DFT results

| Crystal | Space group | Theory | Cell volume V (12 atoms) [Å³] | Volume per atom [Å³] |
|---|---|---|---|---|
| NbCo3P2 | P21/m | r2SCAN+rVV10 | 138.6 | 11.55 |